[r2SCAN] Ti3N2 (R-3c), Co interstitial defect (Co_i): binding energy for single-Co insertion = -3.38 eV, V(host + one Co atom) − V(host) = 11.4 Å^3, net cell magnetic moment change ΔM for one added Co atom = 0.00 Bohr magnetons